Crystal	Space group	Theory	Wave-like tunneling fraction of κL at 300 K from the Boltzmann transport equation with HSE06 [%]	Average phonon linewidth as a percentage of frequency at 300 K from a BTE calculation at the HSE06 level [%]
In3AgSb2Te2	#115	Boltzmann equation in the hybrid HSE06	2.09	2.46